First-principles data

Calculations on Ag₃AsO₄ (silver arsenate) in R3c, rhombohedral with r2SCAN with spin–orbit coupling (remark: The undoped crystal's own electrons and holes change the coefficient by 10 μV/K or more up to 10¹⁸ per cm³ at 300 K, up to 10²⁰ at 600 K and up to 10²⁰ at 900 K, and the second set's often at heavier doping and lower temperature too. Those values, of which some even have their sign reversed, hang on the gap, and on giving electrons and holes the same relaxation time. r2SCAN usually makes a gap too narrow. HSE06 gives these bands a gap of 1.40 eV) yield an undoped a-axis Seebeck coefficient at 300 K of -383 μV K⁻¹, an undoped a-axis Seebeck coefficient at 600 K of -241 μV K⁻¹, an undoped a-axis Seebeck coefficient at 900 K of -195 μV K⁻¹, a thermoelectric power of the undoped crystal parallel to the c axis at 300 K of -462 μV K⁻¹, a thermoelectric power of the undoped crystal parallel to the c axis at 600 K of -267 μV K⁻¹ and a thermoelectric power of the undoped crystal parallel to the c axis at 900 K of -204 μV K⁻¹.
Calculations on NiPd₂ in I4/mmm, tetragonal with DFT (r2SCAN) yield a nearest-neighbour Ni–Pd distance of 2.58 Å.
With DFT (r2SCAN), we obtain for RhIrSi in F-43m an elastic tensor component C11 of 451 GPa, an elastic tensor component C12 of 150 GPa and an elastic tensor component C44 of 27.9 GPa.
Calculations on Zr₃Te₂ in I4/mmm, tetragonal with r2SCAN+rVV10 yield an average net Bader charge per Zr atom of 0.75 e and an average net Bader charge per Te atom of -1.12 e.
Calculations on Cl replacing S in DyPS₄ in I4₁/acd, tetragonal (Wyckoff position 32g (0.09, 0.11, 0.0), chemical potential limit giving the lowest defect formation energy) with r2SCAN with HSE06 band edges (remark: further charges may be stable) yield a defect formation energy ΔHD,q (q = +1, EF = EV) of -0.44 eV, a defect formation energy ΔHD,q (q = 0, EF = EV) of 1.40 eV and a defect formation energy ΔHD,q (q = -1, EF = EV) of 3.21 eV.
With r2SCAN+rVV10, we obtain for MgHgSn2P4 in I-4 a mass density of 4.88 g cm⁻³, an energy relative to competing phases of 43 meV/atom and a cohesion energy of 3.16 eV atom⁻¹.
With r2SCAN+U, we obtain for Ni₂O₃ (nickel(III) oxide) in R3̄c, rhombohedral an atomic volume of 9.1 Å³ per atom.
With PBEsol+D3(BJ), we obtain for CsRbSnF6 in P312 (remark: doubtful: it relaxed to a cell whose proportions differ from the given one's by over 8%) an atomic volume of 20.2 Å³ per atom.
Calculations on Ti₃V₃CN₅ in P3m1, trigonal with DFT (r2SCAN) yield a mass density of 5.716 g cm⁻³, an average distance from each atom to its closest neighbor of 2.076 Å, an a of 2.965 Å, a cell length c of 14.44 Å and an average distance from the V site to its 6 nearest neighbors of 2.073 Å.
With r2SCAN+rVV10, we obtain for the (10-1) surface of CaSb2 in P21/m (ending in Ca over Sb) a direction-averaged surface stress (tensile positive) of 0.9 N/m.
Calculations on LaMn₂O₅ in Pbam, orthorhombic with r2SCAN+U yield an average on-site IFC (La) of 206 N/m, an average on-site IFC (Mn) of 375 N/m and an average on-site IFC (O) of 200 N/m.
With DFT (r2SCAN), we obtain for YSc₃C₂Te₂ in P3m1, trigonal a calculated energy gap of 0.00 eV.
Calculations on Y₂Os₃Si in P6₃/mmc, hexagonal with DFT (r2SCAN) yield a mass density of 12.25 g cm⁻³, an energy relative to competing phases of 116 meV/atom, a cohesion energy of 6.64 eV atom⁻¹ and a density of states at the Fermi energy of 0.75 per eV per atom.
With r2SCAN+rVV10, we obtain for NbPS₆ in I4₁/acd, tetragonal a mh (∥ ab) of 2.1 m0 and a hole effective mass along c of 0.73 m0.
With r2SCAN+U, we obtain for FeSeO4 in Pnma an atomic volume of 13.0 Å³ per atom.
With DFT (r2SCAN), we obtain for Zr₂Ag₂Al in Cmmm, orthorhombic a ħω_p (intraband, unscreened) of 3.97 eV, a minimum unscreened plasma energy over polarizations of 2.33 eV, a lowest plasmon energy of 12.81 eV, a quasi-static Q_LSPR (−ε1/ε2) at 633 nm of 0.09, a solar absorptance αs (opaque) of 41 % and a visible light transmission (VLT) through a 10 nm film of 21 %.